compound  space group  functional  result
NbAu2Ag  P4/mmm  hybrid DFT (HSE06)  volume of the conventional unit cell (4 atoms) 69.69 Å³
hexagonal Sc3Hf3CoGa2  P-62m  DFT (PBE)  volume of the conventional unit cell (9 atoms) 179.3 Å³
orthorhombic potassium triniobate  Cmcm  DFT (r2SCAN)  volume of the conventional unit cell (48 atoms) 726.2 Å³
triclinic C24H15F6O8NS8  P-1  rVV10  volume of the conventional unit cell 653.5 Å³; number of atoms in the cell 62; volume per atom 10.54 Å³
rhombohedral Co3Cu3Sn2  R3m  DFT (PBE)  volume of the conventional unit cell (hexagonal axes, Z = 3) 330.2 Å³; volume per atom 13.76 Å³
CoCuAl  F-43m  DFT (PBEsol)  volume of the conventional unit cell 163.2 Å³; number of atoms in the cell 12
trigonal SiSb4Se7  P-3m1  vdW-DF3-opt2  volume of the conventional unit cell 311.3 Å³; number of formula units Z 1
trigonal CoPt  P-3m1  DFT (PBEsol)  volume of the conventional unit cell (Z = 2) 52.24 Å³; volume per atom 13.06 Å³
tetragonal HfNbO4  P-42_1m  PET-OMat-S (machine-learned potential)  volume of the conventional unit cell 150.8 Å³; number of formula units Z 2
rhombohedral AlB5N6  R32  GFN1-xTB (tight binding)  volume of the conventional unit cell (hexagonal axes, Z = 3) 368.9 Å³; volume per atom 10.25 Å³
monoclinic Li2Mn3GeO8  C2/m  r2SCAN+U  volume of the conventional unit cell 283.4 Å³; number of formula units Z 2
orthorhombic Ti4Si3Pt  Cmmm  DFT (r2SCAN)  volume of the conventional unit cell 231.7 Å³; number of atoms in the cell 16; volume per atom 14.48 Å³